First-principles data

At the r²SCAN+rVV10 with HSE06 band edges level, Pmc21 InGaN2(100) [wurtzite (11-20)] on P4mm BaTiO3(100) shows a barrier height for holes going from InGaN2 to BaTiO3 of 1.19 eV and a barrier height for electrons going from BaTiO3 to InGaN2 of -0.50 eV.

At the r²SCAN+rVV10 level, the AlGaAs2(100) [zincblende (110)]/SiGe(110) interface (remark: not checked against measurements) shows a barrier height for holes going from AlGaAs2 to SiGe of -0.64 eV and a barrier height for electrons going from SiGe to AlGaAs2 of 0.05 eV.

According to r²SCAN+rVV10 with HSE06 band edges, the MgF2(110)/AlGaN2(010) [wurtzite (10-10)] interface has a barrier height for holes going from MgF2 to AlGaN2 of -3.64 eV and a barrier height for electrons going from AlGaN2 to MgF2 of 1.60 eV.

At the r²SCAN+rVV10 with HSE06 band edges level, the LaOF(001)/MgCN2(01-12) interface shows a barrier height for holes going from LaOF to MgCN2 of -0.85 eV and a barrier height for electrons going from MgCN2 to LaOF of 0.52 eV.